Simulation summary

According to r²SCAN, LuCa$_{2}$O$_{2}$N (space group I4/mmm, no. 139) has a volume of the conventional unit cell of 163.3 Å³ and a number of formula units Z of 2.
According to r²SCAN, Ca2NiRh3 (space group R-3m) has a cell volume V (hexagonal axes, 18 atoms) of 305.1 Å³ and a volume per atom of 16.95 Å³.
According to r²SCAN, WCrO$_{3}$ (space group R-3c, no. 167) has a unit cell volume (hexagonal axes, 30 atoms) of 338.2 Å³ and a volume per atom of 11.27 Å³.
According to r²SCAN, Bi$_{2}$O$_{3}$ (space group Pbcn, no. 60) has a unit cell volume (Z = 4) of 352.6 Å³ and a volume per atom of 17.63 Å³.
According to HSE, Rb2AgSbTe4 (space group I-42m) has a unit cell volume of 601.0 Å³ and a number of formula units Z of 2.
At the GGA-PBEsol level, Pt3Ga2 (space group R-3c) shows a unit cell volume (hexagonal axes) of 462.6 Å³, a number of atoms in the cell of 30 and a volume per atom of 15.42 Å³.
At the GGA-PBEsol level, GaAl$_{4}$P$_{4}$Bi (space group R3m, no. 160) shows a conventional cell volume (hexagonal axes) of 666.7 Å³ and a number of formula units Z of 3.
At the r2SCAN+rVV10 level, C$_{13}$H$_{13}$F$_{3}$N$_{2}$O$_{4}$S (space group P-1, no. 2) shows a cell volume (Z = 2) of 692.6 Å³ and a volume per atom of 9.620 Å³.